Computed values

Crystal  Space group  Functional  Result
wurtzite indium antimonide  P6₃mc, No. 186  PET-OMat-S+D3(BJ) (machine-learned potential)  unit cell volume (Z = 2) 140.5 Å³
InNaTe₂  Ibam, No. 72  r2SCAN  volume of the conventional unit cell (16 atoms) 515.2 Å³
Al₃Au₄  I4/mmm, No. 139  r2SCAN+SOC  cell volume V (Z = 2) 228.7 Å³
Sn₃NiLu₂  P6₃/mmc, No. 194  PBE  volume of the unit cell 549.6 Å³; number of formula units Z 4
NbGaS₄  P2/m, No. 10  PET-OMAD-S+D3(BJ) (machine-learned potential)  unit cell volume (Z = 1) 109.0 Å³
Ta₂SrPb₃O₉  P6₃/m, No. 176  HSE06  volume of the unit cell (Z = 2) 480.8 Å³
Al₇Au₁₃Fe₆  R-3, No. 148  PBE  volume of the conventional unit cell (hexagonal axes, 78 atoms) 1248 Å³
Nd2Cr17B3  R-3m  PBE  volume of the conventional unit cell (hexagonal axes, Z = 3) 868.6 Å³
KO₃I  P2₁/m, No. 11  PET-MAD-S 1.6 (machine-learned potential)  volume of the unit cell 192.3 Å³; number of atoms in the cell 10
La2Rh3Ga  R-3m  r2SCAN  unit-cell volume (hexagonal axes, 18 atoms) 343.1 Å³
Sb₈Te₉  R-3m, No. 166  r2SCAN+rVV10  unit cell volume (hexagonal axes) 1660 Å³; number of formula units Z 3; volume per atom 32.54 Å³
calcite-type TiBO3  R-3c  r2SCAN  unit-cell volume (hexagonal axes) 280.2 Å³; number of formula units Z 6; volume per atom 9.340 Å³
BiY₆Se₅  C2/m, No. 12  r2SCAN  unit cell volume 604.0 Å³; number of formula units Z 2; volume per atom 25.17 Å³
TlRbS  P6₃/mmc, No. 194  r2SCAN  cell volume 182.6 Å³; number of formula units Z 2
InZr₅  Cmmm, No. 65  MACE-MPA-0 (machine-learned potential)  volume of the conventional unit cell (12 atoms) 271.2 Å³
SnCaBa  Pnma, No. 62  HSE06  unit cell volume (12 atoms) 460.2 Å³; volume per atom 38.35 Å³